CsSnI2Br [Pmmm] / r²SCAN / volume per atom 44.3 Å³/atom